Calculated properties

r2SCAN with HSE06 band edges predicts that Ca2In on InGaAs2(001) (remark: this method failed its lab check) has an electron barrier of -0.62 eV and a hole barrier of 1.14 eV.
r2SCAN predicts that tetragonal Mg₂TaAl₅ in I4/mmm has a bulk modulus of 92 GPa.
r2SCAN gives tetragonal MgAg₆Ga in P4/mmm a plasma frequency of 7.27 eV, a rms Fermi velocity of 11.2 ×10⁵ m/s, a resistivity times mean free path of 10.9 ×10⁻¹⁶ Ω m², a lowest plasma frequency of 7.13 eV, a highest plasma frequency of 7.54 eV and a resistivity times mean free path along best axis of 10.2 ×10⁻¹⁶ Ω m².
r2SCAN gives orthorhombic Gd₂USe₅ in Pnma a field gradient Vzz (Gd) of 7.24 ×10²¹ V/m², a field gradient's asymmetry (Gd) of 0.90, a quadrupole coupling size (Gd) of 222 MHz and a highest NQR line (Gd) of 125 MHz.
r2SCAN predicts that orthorhombic Sc₃Zr₂In in Pmc2₁ has a net magnetic moment of 0.0 μB/atom.
r2SCAN with spin–orbit coupling gives holes in CaAgAsO4 in Cmcm a Seebeck coefficient at 600 K (doping 1e+18 per cm³) of 774 μV/K, a Seebeck coefficient at 600 K (doping 1e+19 per cm³) of 576 μV/K, a Seebeck coefficient at 600 K (doping 1e+20 per cm³) of 378 μV/K and a Seebeck coefficient at 600 K (doping 1e+21 per cm³) of 187 μV/K.
r2SCAN predicts that hexagonal Hf₃NiRhAuAl₃ in P6̄ has a colour CIELAB (L*) of 78, a colour CIELAB (a*) of -1, a colour CIELAB (b*) of 2 and a colour CIELAB (C*) of 2.
PBEsol gives Ni2GeO4 in Fd-3m a volume of 10 Å³/atom.